formula, symmetry, theory, result
Mo2Rh9Pd, P4/mmm, r²SCAN, principal component of the electric field gradient at the molybdenum site 0.59 ×10²¹ V/m²; Mo quadrupolar asymmetry parameter η_Q 0.00; size of the Mo NMR quadrupolar coupling C_Q 0.312 MHz; highest Mo NQR frequency 0.094 MHz
LaMg2Ge2, I4/mmm, r²SCAN, principal component of the electric field gradient at the lanthanum site 4.76 ×10²¹ V/m²; La quadrupolar asymmetry parameter η_Q 0.00; size of the La NMR quadrupolar coupling C_Q 23.7 MHz; highest La NQR frequency 5.08 MHz; principal component of the electric field gradient at the magnesium site -0.17 ×10²¹ V/m²; Mg quadrupolar asymmetry parameter η_Q 0.00
CaMo(BO3)2, C2/c, r2SCAN+U, principal component of the electric field gradient at the calcium site 1.69 ×10²¹ V/m²; Ca quadrupolar asymmetry parameter η_Q 0.11; size of the Ca NMR quadrupolar coupling C_Q 1.66 MHz; highest Ca NQR frequency 0.356 MHz; principal component of the electric field gradient at the molybdenum site -13.7 ×10²¹ V/m²; Mo quadrupolar asymmetry parameter η_Q 0.91
VGaAl2, I4/mmm, r²SCAN, principal component of the electric field gradient at the vanadium site -6.32 ×10²¹ V/m²; V quadrupolar asymmetry parameter η_Q 0.00; size of the V NMR quadrupolar coupling C_Q 7.95 MHz; highest V NQR frequency 1.70 MHz; principal component of the electric field gradient at the gallium site 10.4 ×10²¹ V/m²; Ga quadrupolar asymmetry parameter η_Q 0.00